r2SCAN with HSE06 band edges run on largely disordered LuPt–a-Al2O3 interface, with 2 O/nm² at the interface (remark: a learned potential made the glass; doubtful) finished: hole barrier = 4.889 eV
r2SCAN+rVV10 run on TiTeSe4 (P2/m, no. 10) finished: electron mass (along b) = 0.41 m_e, electron mass (at 3° from c) = 0.82 m_e, electron mass (at 3° from the normal to the bc plane) = 13 m_e
r2SCAN run on hexagonal nickel(II) sulfide finished: distance to the next valence band of its spin = 0.00 eV
r2SCAN+U run on FrNiPdF5 (Imma, no. 74) finished: Neel temperature = 20 K, mean field temperature = 34 K, Curie Weiss temperature = -19 K, magnon bandwidth = 11 meV, fastest magnon speed = 4.4 km/s, slowest magnon speed = 1.9 km/s
r2SCAN run on Y2Hf4Al3N3 (C2/c, no. 15) finished: mean Bader basin volume (Y) = 15.6 Å³, mean Bader basin volume (Hf) = 14.8 Å³, mean Bader basin volume (Al) = 23.9 Å³, mean Bader basin volume (N) = 12.8 Å³
r2SCAN run on Y4GeSe3 (I4/mmm, no. 139) finished: phonon-limited resistivity at 300 K along the best direction in r2SCAN, with any correction for spin-orbit coupling = 21.23 μΩ cm
r2SCAN run on Rb6Ag2O (P63mc, no. 186) finished: states at the Fermi level per eV per atom of its element (Ag 4d) = 0.003, states at the Fermi level per eV per atom of its element (O 2p) = 0.12
r2SCAN run on Mg2GaBiO6 (R3, no. 146) finished: lowest optical phonon at the zone centre (negative if imaginary) = 179.0 cm⁻¹